r2SCAN meta-GGA gives Sc6PdP2Se3 (C2/m) a formation energy of -1.62 eV/atom.
r2SCAN meta-GGA predicts that Mg13Cu15Be5 (Cm) has a formation energy of -0.09 eV/atom.